Computed values

Formula  Space group  Method  Remark  Result
hexagonal vanadium monoselenide (VSe)  P63/mmc, no. 194  PBE  not the ground state  calculated band-gap energy 0.00 eV
tetragonal CsCrH3  I4/mcm, no. 140  r2SCAN+rVV10  -  DOS effective mass of electrons mde 5.05 m0; lightest principal electron mass 0.48 m0; maximum directional electron effective mass 3.38 m0; energy of the next band above the CBM at the same k-point, relative to the CBM 0.03 eV; hole DOS mass 15.42 m0; minimum eigenvalue of the hole effective-mass tensor 1.06 m0